Calculated properties

- Cd15Be8AuO24 [P1]: HSE computed band gap 1.61 eV
- Tl2OsCl6 (thallium hexachloroosmate) [C2/m]: HSE computed band gap 1.37 eV
- Sr2CaSnSe4 [P2/m]: HSE computed band gap 2.33 eV
- KNaZn2BiSb [Cm]: HSE computed band gap 0.43 eV
- RbLiGa2S4 [I-4]: GAM computed band gap 2.57 eV
- SrPtAl6 [P4/mmm]: HSE computed band gap 0.00 eV
- Mn2GeWO6 [R3]: r2SCAN+U computed band gap 1.96 eV
- Ti2PdSi2 [Immm]: HSE03 computed band gap 0.00 eV
- Ba3Sb2O8 [R-3m]: HSE computed band gap 4.67 eV
- MoCu(110) surface [P4/mmm], 9.0 Å thick film: HSE computed band gap 0.00 eV
- BaInSe2 [P21/c]: r2SCAN+rVV10 computed band gap 0.00 eV
- W3Si2 [P4/mbm], +2% biaxial strain in (001), no Poisson relaxation: HISS+SOC computed band gap 0.00 eV